First-principles data

1. CSi$_5$ (space group C2/m, no. 12): PET-OMat-S (machine-learned potential) unit cell volume 402.9 Å³, number of atoms in the cell 24
2. YSc2AlN4 (space group Cm): SevenNet-l3i5 (machine-learned potential) unit cell volume (Z = 2) 189.5 Å³, volume per atom 11.84 Å³
3. TiCu$_2$Zn (space group F-43m, no. 216): DFT-r2SCAN unit cell volume 208.8 Å³, number of formula units Z 4, volume per atom 13.05 Å³
4. hcp In (space group P63/mmc): PBE+D3(BJ) unit cell volume (2 atoms) 52.53 Å³